Q: What does r2SCAN give for MgTeSe4 (P2/c)?
A: The lowest optical phonon frequency at Γ (imaginary shown as negative) is 43.73 cm⁻¹.

Task: estimate the HSE06 result for LaIrGa5 (P4/mmm).
Answer: lowest optical phonon frequency at Γ (imaginary shown as negative) 74.08 cm⁻¹

Task: estimate the r²SCAN+D3(BJ) result for In4Se3S (R3m) (pressure: 1.5 GPa).
Answer: lowest optical phonon frequency at Γ (imaginary shown as negative) 24.54 cm⁻¹

Q: What does r2SCAN give for Na2SrGeBr6 (R3) (using the Na2SrSnBr6 cell parameters)?
A: The lowest optical phonon frequency at Γ (imaginary shown as negative) is 46.17 cm⁻¹.

Q: What does r2SCAN give for Al2TeSe4 (I4/m) (pressure: 0.5 GPa)?
A: The lowest optical phonon frequency at Γ (imaginary shown as negative) is 93.73 cm⁻¹, the Tr(κ_L)/3 at 300 K is 4.942 W/m·K, the lattice thermal conductivity perpendicular to the c axis at 300 K is 4.145 W/m·K, the κ_L along the c axis at 300 K is 6.537 W/m·K and the isotropic average of the lattice thermal conductivity tensor at 300 K in the absence of isotopic disorder is 5.071 W/m·K.

Q: What does r2SCAN give for ZrSi2C3 (Imm2)?
A: The lowest optical phonon frequency at Γ (imaginary shown as negative) is 177.3 cm⁻¹, the Tr(κ_L)/3 at 300 K is 43.54 W/m·K and the isotropic average of the lattice thermal conductivity tensor at 300 K in the absence of isotopic disorder is 47.46 W/m·K.

Q: What does r2SCAN give for 2H-YCuO2 (P63/mmc) (+0.5% biaxial strain in the (0001) plane)?
A: The lowest optical phonon frequency at Γ (imaginary shown as negative) is 38.28 cm⁻¹, the ⟨ε_∞⟩ is 4.628, the direction-averaged n(0) is 2.151 and the birefringence Δn (n_e − n_o) is -0.158.

Q: What does PBEsol give for Ba2LaRuO6 (R-3) (remark: not the ground state; doubtful: two programs disagree under PBEsol)?
A: The lowest optical phonon frequency at Γ (imaginary shown as negative) is 41.72 cm⁻¹.